First-principles data

r²SCAN predicts that Ta5Mo4Co [P4/mmm] has a plasma energy ħω_p of 5.24 eV, an RMS Fermi velocity of 5.03 ×10⁵ m/s, an interconnect figure of merit ρλ of 10.1 ×10⁻¹⁶ Ω m², a lowest plasma frequency ω_p of 3.81 eV, a maximum plasma frequency of 5.83 eV and a best-axis ρλ of 8.28 ×10⁻¹⁶ Ω m². r²SCAN+U predicts that FeVO4·H2O [#2] has a T_CW of -49 K. r²SCAN gives SrRu2Zn2C [#123] a reflectance at a wavelength of 450 nm of 47 %, a reflectance at a wavelength of 550 nm of 44 %, a reflectance at a wavelength of 633 nm of 43 % and a reflectance at a wavelength of 650 nm of 41 %. r²SCAN+rVV10 gives Mg3Bi2Te [#12] a magnetic moment of 0.00 μ_B/atom. r²SCAN+U predicts that BaCo2Si2O7 [#15] has a Ba 5p orbital occupancy per atom of 5.9, a mean energy of the filled barium 5p states measured from the valence band edge of -11.19 eV, a Co 3d orbital occupancy per atom of 7.2, a mean energy of the filled cobalt 3d states measured from the valence band edge of -2.52 eV, a Si 3p orbital occupancy per atom of 0.9 and a mean energy of the filled silicon 3p states measured from the valence band edge of -5.00 eV. r²SCAN gives sulvanite Cu3NbSe4 [P-43m] (at 600 K) a 50% thermal conductivity accumulation frequency at 100 nm grain size of 44 1/cm and a 90% thermal conductivity accumulation frequency at 100 nm grain size of 78 1/cm. r²SCAN+U shifted to the HSE06 gap predicts that InV2O6 [P-1] has a RI at 589 nm (vibration direction 44° from b) of 2.37, a refractive index at 589 nm in a direction 29° from the a axis of 2.67 and a n at 589 nm along the indicatrix axis 5° from the crystallographic c axis of 2.83. r²SCAN predicts that LaMg2NbN4 [#62] has a r2SCAN high-frequency relative permittivity of 5.72. r²SCAN with HSE06 band edges gives a N substitutional on Sb (N_{Sb}) in half-Heusler ScNiSb an acceptor level (0/-) above E_v of 0.02 eV and an acceptor level (0/-) below E_c of 0.37 eV. HSE gives a Cu substitutional on Zr (Cu_{Zr}) in polar orthorhombic ZrO2 (remark: further charges may be stable) a transition level (3+/+) above E_v of 0.98 eV, a transition level (+/-) above E_v of 1.29 eV, a transition level (+/-) below E_c of 4.22 eV, a double acceptor level (-/2-) above E_v of 1.36 eV and a double acceptor level (-/2-) below E_c of 4.15 eV. r²SCAN predicts that ScHfRhGa [#99] has a DOS(E_F) of 0.49 per eV per atom. r²SCAN+rVV10 predicts that K4VP2S9 [#33] has a modulus of rigidity of 11.3 GPa, a modulus of elasticity of 29.1 GPa, a lateral contraction ratio ν of 0.28, a density of 2.25 g/cm^3, a modulus of hydrostatic compression of 22.3 GPa and a universal anisotropy factor A_U of 0.75.